Calculated properties

r²SCAN+rVV10 and r²SCAN run on GeP4Sr4 (P42/nmc) finished: mean longitudinal polar phonon = 32 meV
r²SCAN+rVV10 and r²SCAN run on S4Sb2Sr3Te2 (R-3m) finished: mean longitudinal polar phonon = 21 meV